{"formula": "rhombohedral Pd₂TlSe₃", "sg": "#166", "xc": "r2SCAN+rVV10", "unit-cell volume (hexagonal axes, Z = 6) [Å³]": 839.2}
{"formula": "rhombohedral BiTlS₂", "sg": "#166", "xc": "LAK", "unit-cell volume (hexagonal axes, Z = 3) [Å³]": 348.2, "volume per atom [Å³]": 29.02}
{"formula": "hexagonal Al₆Be₂Os₃Y", "sg": "#191", "xc": "r2SCAN meta-GGA", "unit-cell volume [Å³]": 173.8, "number of atoms in the cell": 12, "volume per atom [Å³]": 14.48}
{"formula": "monoclinic Mn₄Co₃Fe₂", "sg": "#12", "xc": "SevenNet-0 (machine-learned potential)", "unit-cell volume (18 atoms) [Å³]": 190.6}
{"formula": "huanzalaite (WMgO₄)", "xc": "PET-OMAD-S (machine-learned potential)", "unit-cell volume (Z = 2) [Å³]": 131.6}
{"formula": "monoclinic SnSr₂Ge₂", "sg": "#10", "xc": "DFT-LDA", "unit-cell volume (5 atoms) [Å³]": 131.7}
{"formula": "hexagonal SnAlCa", "sg": "#187", "xc": "r2SCAN meta-GGA", "unit-cell volume (6 atoms) [Å³]": 158.1}
{"formula": "rhombohedral PtMnBa₃O₆", "sg": "#167", "xc": "PBE+U", "unit-cell volume (hexagonal axes) [Å³]": 1057, "number of atoms in the cell": 66}
{"formula": "trigonal TiBr₂", "sg": "#164", "xc": "DFT-LDA", "unit-cell volume [Å³]": 63.65, "number of atoms in the cell": 3}
{"formula": "monoclinic HfO2", "sg": "P21/c", "xc": "r2SCAN0", "unit-cell volume (12 atoms) [Å³]": 136.9, "volume per atom [Å³]": 11.41}
{"formula": "Ta4CN3", "sg": "P-6m2", "xc": "DFT (PBEsol)", "unit-cell volume [Å³]": 86.21, "number of atoms in the cell": 8, "volume per atom [Å³]": 10.78}
{"formula": "hexagonal CsCl", "sg": "#194", "xc": "DFT (PBE)", "unit-cell volume [Å³]": 215.8, "number of atoms in the cell": 4}
{"formula": "monoclinic V₆RuUCu₄O₂₄", "sg": "#14", "xc": "r2SCAN+U+rVV10", "unit-cell volume (72 atoms) [Å³]": 772.6, "volume per atom [Å³]": 10.73}
{"formula": "tetragonal LiNaBr₂", "sg": "#123", "xc": "DFT (PBEsol)", "unit-cell volume [Å³]": 92.98, "number of formula units Z": 1}
{"formula": "triclinic Cu₄YLa₃S₄Te₄", "sg": "#1", "xc": "DFT (PBEsol)", "unit-cell volume (16 atoms) [Å³]": 354.3, "volume per atom [Å³]": 22.14}
{"formula": "Hg3ZnSe2Te2", "sg": "P3m1", "xc": "SCAN", "unit-cell volume [Å³]": 240.8, "number of atoms in the cell": 8}